Sb$_{3}$PoO$_{9}$ [Cmcm, orthorhombic] was studied in r2SCAN meta-GGA, where its effective mass of holes in the c direction equals 2.9 m₀, its hole effective mass along [010] equals 6.2 m₀ and its m*$_{h}$,a equals 8.2 m₀.
Within r²SCAN+rVV10, Cs$_{4}$AtCl$_{3}$ [Cmmm, orthorhombic] is found to have an effective mass of holes in the c direction of 0.96 m₀ and a m*$_{h}$,a of 17 m₀.
Within r²SCAN+U+rVV10, TlMn$_{2}$SbCl$_{8}$ [C2/m, monoclinic] is found to have a hole mass 6° off the bc-plane normal of 1.1 m₀, an effective mass of holes at 6° to the c-axis of 3.8 m₀ and a hole effective mass along [010] of 4.3 m₀.
Within r²SCAN+U, CoTiTaO6 [P42nm] is found to have an effective mass of holes in the a–b plane of 1.9 m₀ and an effective mass of holes in the c direction of 2.2 m₀.
Within r2SCAN meta-GGA, Cd$_{3}$V$_{2}$O$_{8}$ [Cmce, orthorhombic] is found to have a m*$_{h}$,a of 1.4 m₀, an effective mass of holes in the c direction of 1.6 m₀ and a hole effective mass along [010] of 4.7 m₀.
Within r2SCAN meta-GGA, FrBa$_{2}$Nb$_{3}$O$_{10}$ [P4/mmm, tetragonal] is found to have an effective mass of holes in the a–b plane of 1.3 m₀.
Within r²SCAN+rVV10, C$_{20}$H$_{14}$N$_{2}$O$_{2}$ [P2$_{1}$/c, monoclinic] is found to have a hole effective mass along [010] of 1.1 m₀.
Fr$_{4}$RuO$_{4}$ [I4/m, tetragonal] was studied in r²SCAN+rVV10, where its effective mass of holes in the a–b plane equals 13 m₀ and its effective mass of holes in the c direction equals 16 m₀.
CeBr$_{3}$ [Cmcm, orthorhombic] was studied in r²SCAN+rVV10, where its m*$_{h}$,a equals 47 m₀.
Ba$_{5}$Nb$_{2}$O$_{10}$ [Cmc2$_{1}$, orthorhombic] was studied in r2SCAN meta-GGA, where its effective mass of holes in the c direction equals 11 m₀.
LiYGe$_{2}$O$_{6}$ [C2/c, monoclinic] was studied in r2SCAN meta-GGA, where its hole effective mass at 18° from [10−1] equals 2.5 m₀, its hole effective mass along [010] equals 4.0 m₀ and its hole effective mass at 15° from [101] equals 12 m₀.
Within r²SCAN+rVV10, C$_{3}$H$_{8}$ClNO$_{2}$ [P2$_{1}$/c, monoclinic] is found to have a hole effective mass along [010] of 2.3 m₀ and an effective mass of holes in the c direction of 3.4 m₀.
Within r²SCAN+rVV10, Tl$_{3}$Tb$_{2}$BiSe$_{6}$ [C2/m, monoclinic] is found to have an effective mass of holes at 6° to the ab-plane normal of 0.24 m₀, an effective mass of holes at 6° to the a-axis of 0.47 m₀ and a hole effective mass along [010] of 0.51 m₀.
Within r²SCAN+rVV10, Ca$_{3}$In$_{2}$As$_{4}$ [C2/c, monoclinic] is found to have a hole effective mass at 22° from [101] of 0.15 m₀, a hole effective mass at 12° from [10−1] of 0.50 m₀ and a hole effective mass along [010] of 0.51 m₀.
K$_{4}$TlCl$_{5}$ [I4/m, tetragonal] was studied in r²SCAN+rVV10, where its effective mass of holes in the a–b plane equals 33 m₀ and its effective mass of holes in the c direction equals 0.34 m₀.
Within r²SCAN+rVV10, BaAsSe$_{3}$ [P2$_{1}$/c, monoclinic] is found to have an effective mass of holes at 19° to the ab-plane normal of 1.0 m₀, an effective mass of holes at 19° to the a-axis of 1.9 m₀ and a hole effective mass along [010] of 4.1 m₀.
Within r2SCAN meta-GGA, BaLa$_{4}$Ti$_{4}$O$_{15}$ [P-3c1, trigonal] is found to have an effective mass of holes in the a–b plane of 4.2 m₀ and an effective mass of holes in the c direction of 1.8 m₀.
Within r²SCAN+rVV10, MgRu2O8 [P1] is found to have an effective mass of holes at 20° to the c-axis of 8.7 m₀, a hole mass 16° off the bc-plane normal of 28 m₀ and an effective mass of holes at 8° to the b-axis of 41 m₀.
HoD3-type SmH$_{3}$ was studied in r2SCAN meta-GGA, where its effective mass of holes in the a–b plane equals 0.37 m₀ and its effective mass of holes in the c direction equals 0.31 m₀.
Within r2SCAN meta-GGA, ordered Sr$_{1.5}$Ca$_{0.5}$TcN$_{3}$ [P-3m1, trigonal] is found to have an effective mass of holes in the a–b plane of 2.1 m₀ and an effective mass of holes in the c direction of 5.9 m₀.
Rb2PbCeSe4 [P2/m] was studied in r²SCAN+rVV10, where its effective mass of holes at 7° to the a-axis equals 0.48 m₀, its hole effective mass along [010] equals 1.5 m₀ and its effective mass of holes at 7° to the ab-plane normal equals 3.5 m₀.
Within r²SCAN+rVV10, Ra$_{2}$NCl [R-3m, rhombohedral] is found to have an effective mass of holes in the a–b plane of 1.6 m₀ and an effective mass of holes in the c direction of 2.1 m₀.
Within r2SCAN meta-GGA, K$_{2}$NaGa$_{3}$F$_{12}$ [R-3m, rhombohedral] is found to have an effective mass of holes in the a–b plane of 20 m₀ and an effective mass of holes in the c direction of 6.0 m₀.
RbNaNiP$_{2}$ [Cmcm, orthorhombic] was studied in r2SCAN meta-GGA, where its effective mass of holes in the c direction equals 0.36 m₀, its hole effective mass along [010] equals 5.6 m₀ and its m*$_{h}$,a equals 12 m₀.